First-principles data

- Rb5CuO2Te (P4/mmm): BEEF-vdW unit cell volume (9 atoms) 315.9 Å³, volume per atom 35.10 Å³
- Ga4AlP4As (I-4m2): PET-OMAD-S (machine-learned potential) unit cell volume 413.4 Å³, number of atoms in the cell 20
- MgGeAs2 (magnesium germanium arsenide) (I-42d): r2SCAN meta-GGA unit cell volume (16 atoms) 394.2 Å³
- Na2TeI6 (R-3): r2SCAN+rVV10 unit cell volume (hexagonal axes, 27 atoms) 1032 Å³
- ZrSiO4 (zirconium orthosilicate) (I41/amd): rigid-ion Morse (force field) unit cell volume (Z = 4) 262.0 Å³
- PON (phosphorus oxynitride) (Cc): r2SCAN meta-GGA unit cell volume (Z = 12) 406.1 Å³, volume per atom 11.28 Å³
- Fe4CdB4Pb (Cmmm): DFT (PBE) unit cell volume (20 atoms) 223.7 Å³, volume per atom 11.19 Å³
- NaBi(CO3)2 (R32): HSE06 hybrid DFT unit cell volume (hexagonal axes) 387.0 Å³, number of atoms in the cell 30
- In2Ga3P3Se3 (Pmm2): MACE-MPA-0 (machine-learned potential) unit cell volume (11 atoms) 274.8 Å³
- Sr2HgPb (P4/mmm): r2SCAN meta-GGA unit cell volume (Z = 1) 132.5 Å³
- Cu (copper): AM05 unit cell volume 45.24 Å³, number of atoms in the cell 4, volume per atom 11.31 Å³
- Ga2O3 (gallium(III) oxide) (R3m): LAK unit cell volume (hexagonal axes, 15 atoms) 157.8 Å³
- HfNbCu2 intermetallic (Pccm): r2SCAN meta-GGA unit cell volume 501.4 Å³, number of formula units Z 8
- copper mercury tin selenide Cu2HgSnSe4 (P-421m): r2SCAN+rVV10 unit cell volume (Z = 2) 390.4 Å³
- CaGaAl2As (P3m1): DFT (PBE) unit cell volume 112.2 Å³, number of formula units Z 1, volume per atom 22.43 Å³
- titanium tantalum germanide Ti3TaGe2 (P-3m1): PET-MAD-S 1.6 (machine-learned potential) unit cell volume 95.07 Å³, number of atoms in the cell 6, volume per atom 15.85 Å³
- Ga2Al2As2PSb (P2): HSE06 hybrid DFT unit cell volume 190.0 Å³, number of atoms in the cell 8
- C7H7NO2Te4 (P21/c): HSE06+D3 unit cell volume (84 atoms) 1253 Å³, volume per atom 14.91 Å³
- Nb4CuGaC2 (P-6m2): MACE-MPA-0 (machine-learned potential) unit cell volume 116.4 Å³, number of atoms in the cell 8
- AgGaTe2 (Ima2): PET-OMAD-S (machine-learned potential) unit cell volume 972.3 Å³, number of atoms in the cell 32
- hafnium tantalum carbide Hf3Ta2C5 (Immm): r2SCAN meta-GGA unit cell volume 237.2 Å³, number of formula units Z 2
- CdZn5STe3Se2 (Pm): DFT (PBEsol) unit cell volume 303.6 Å³, number of formula units Z 1, volume per atom 25.30 Å³
- SnPbGe4 (Cm): SOGGA unit cell volume (Z = 2) 323.1 Å³, volume per atom 26.93 Å³
- In4Sb3Se (I-42m): DFT (PBEsol) unit cell volume (Z = 2) 550.7 Å³, volume per atom 34.42 Å³
- CS14 (R-3m): MACE-MPA-0+D3(BJ) (machine-learned potential) unit cell volume (hexagonal axes) 1166 Å³, number of atoms in the cell 45, volume per atom 25.91 Å³
- niobium vanadium oxide NbVO5 (P4/nmm): PBEsol+U unit cell volume (14 atoms) 186.6 Å³
- tantalum tin selenide TaSnSe2 (P-6m2): MACE-MPA-0 (machine-learned potential) unit cell volume (4 atoms) 96.50 Å³
- bixbyite In2O3 (Ia-3): HSE06 hybrid DFT unit cell volume (Z = 16) 1038 Å³, volume per atom 12.97 Å³
- TlBSe3 (Cc): HSEsol unit cell volume (Z = 4) 477.2 Å³
- Sr2Pd6Sn intermetallic (C2/m): r2SCAN meta-GGA unit cell volume (Z = 2) 362.6 Å³, volume per atom 20.15 Å³
- Mn2Mo intermetallic (I4/mmm): OFR2 (remark: doubtful) unit cell volume (6 atoms) 75.92 Å³
- yttrium telluride Y5Te (P4/mmm): DFT (PBEsol) unit cell volume (Z = 1) 176.3 Å³, volume per atom 29.38 Å³